Simulation summary

At the r2SCAN + spin-orbit coupling level, Ca2(O2)Br2 in C2/m shows a SOC-corrected r2SCAN band gap of 3.30 eV.
According to r²SCAN, Pd8SbAs2 in No. 12 has a partial DOS of Pd 4d states at EF per eV and Pd atom of 0.26, a partial DOS of Sb 5s states at EF per eV and Sb atom of 0.065, a partial DOS of Sb 5p states at EF per eV and Sb atom of 0.49, a partial DOS of As 4s states at EF per eV and As atom of 0.062 and a partial DOS of As 4p states at EF per eV and As atom of 0.37.
At the HSE06 level, K2CeCl6 in No. 12 shows a theoretical bandgap of 3.36 eV.
According to r2SCAN+U, TiV2O6 in No. 60 has a theoretical minimum vertical gap between the valence and conduction bands of 0.83 eV.
According to r2SCAN+rVV10, Ti2As in No. 194 has a largest local moment of 0.49 μB, a magnetization of 0.00 T, an absolute DOS spin polarization at EF of 0.00 % and an E(lowest non-FM order) − E(FM) of -14.7 meV per magnetic atom.
At the r²SCAN level, K3HoSi2O7 in No. 193 (at 300 K) shows an a-axis lattice thermal conductivity of a single 100 nm grain of 1.2 W/(m·K), an intragrain lattice thermal conductivity along b for a grain size of 100 nm of 1.2 W/(m·K) and a lattice contribution to the thermal conductivity along c within one grain of size 100 nm of 1.4 W/(m·K).
According to r2SCAN+rVV10 shifted to the HSE06 gap, C4H24B2MgN4 in No. 18 has an absorption threshold for vertical transitions at α = 1 μm⁻¹ of 7.75 eV, a theoretical excess of the optical onset over the energy gap of 0.14 eV, an absorption threshold for vertical transitions at α = 10 μm⁻¹ of 8.02 eV, a coefficient of direct absorption for 589 nm light of 0.00 per μm and a η_max of an ideal 0.5 μm thick solar cell (direct transitions only) of 0.0 %.
According to r²SCAN, the (110) face of ThB4 (thorium tetraboride) in No. 127 (B termination above 2 B and, on the other side, Th2B2 termination above B) has an averaged surface energy E_surf of 2.40 J/m2 and an average isotropic surface stress (positive = tensile) of 1.1 N/m.
According to r²SCAN, Sc2Hf2Co3 in R-3m has a largest magnetic moment from the spin density integrated over an atomic sphere of 1.08 μB.
According to HSE06, B3 zinc oxide has a theoretical bandgap of 2.41 eV. In the lab, ZnO (F-43m) shows a band gap of 3.27 eV (zinc blende).
According to r²SCAN, Mg8Pt2Au in No. 71 has a DOS at EF with SOC of 0.32 per eV per atom.
At the r²SCAN level, a (011)-oriented Y5Se3 surface in No. 62 shows a work function φ of 3.11 eV.
According to r²SCAN, Sr2AuZn4Si3 in P-4m2 has an atomic volume of 19.3 Å^3/atom.
According to MACE-MPA-0 (machine-learned potential), the (0001) surface of Ti2Pd2Sn in R-3m (14.2 Å film) has a surface energy of 1.40 J/m2.
At the r2SCAN+rVV10 level, W4SeTe7 in No. 6 (+2.4% uniaxial strain along [100]) shows a theoretical bandgap of 0.75 eV.
At the r²SCAN level, Ca2Rh3CuGe4 in No. 115 shows a mean Ca Bader volume of 13.5 Å^3, a mean Rh Bader volume of 21.5 Å^3, a mean Cu Bader volume of 15.1 Å^3 and a mean Ge Bader volume of 18.0 Å^3.
According to r2SCAN+rVV10 with HSE06 band edges, Te vacancy in ZrOTe in P4/nmm (in the growth that favours it most) (remark: further charges may be stable) has a charge-state +2 formation energy (EF at the VB maximum) of -0.05 eV and a charge-state 0 formation energy (EF at the VB maximum) of 1.77 eV.
At the r2SCAN shifted to the HSE06 gap level, Cs2(H3PO4)(SeO4) in P21/c shows a refractive index in the long-wavelength limit of 1.55, a high-frequency dielectric constant ε∞ of 2.42, a 589 nm refractive index of 1.57, a long-wavelength birefringence of 0.032, a birefringence (λ = 589 nm) of 0.033 and an Abbe no. of 67.
At the r²SCAN level, Zr2TiAl3 in No. 194 shows a ⟨ε2^inter⟩ (800–2500 nm) of 39.
According to r²SCAN, HfVB4 in Immm has a n(Hf 5d) per atom summed over filled states of 3.1, an occupied Hf 5d band centre relative to EF of -4.81 eV, a n(V 3d) per atom summed over filled states of 3.8, an occupied V 3d band centre relative to EF of -2.74 eV, a n(B 2p) per atom summed over filled states of 2.5 and an occupied B 2p band centre relative to EF of -5.57 eV.
According to HSEsol, Lu3Zn2Ga in No. 123 has a theoretical bandgap of 0.00 eV.
At the r²SCAN level, Zr5Ru4Rh in No. 123 shows an unscreened free-electron (Drude) plasma energy of 4.09 eV, a smallest eigenvalue of the unscreened plasma frequency tensor of 3.86 eV, a lowest plasmon energy of 11.64 eV, a solar absorptance of an opaque sample of 44 %, a luminous transmittance T_lum for a 10 nm thin film of 26 % and a hyperbolic bandwidth of 0.00 eV.
According to HSE06 + spin-orbit coupling, holes in SrLaAuTe2Se in Cmcm has a maximum PF/τ at 300 K with a Seebeck coefficient of at least 100 μV/K in magnitude of 4.7 ×10¹⁰ W/(m K² s).
According to r²SCAN, Fe3Ni5 in No. 65 has an average Bader charge of Fe of 0.38 e and an average Bader charge of Ni of -0.23 e.